Simulation summary

| Formula | Space group | Case | Functional | Result |
|---|---|---|---|---|
| Rb3SbO4 | Imm2, orthorhombic | on the lattice of Cs3SbO4 | HSE06+BSE | lowest direct exciton binding energy 1.744 eV; first bright exciton energy EX 2.787 eV |
| RbHgScF6 | P312, trigonal | - | HSE06+BSE | lowest direct exciton binding energy 2.224 eV; first bright exciton energy EX 3.190 eV; n at 589 nm including e–h interaction 1.580 |